{"formula": "PdBiAs2", "sg": "C2/m", "xc": "r2SCAN meta-GGA", "quadrupole coupling size (As) [MHz]": 89.8, "highest NQR line (As) [MHz]": 46.5}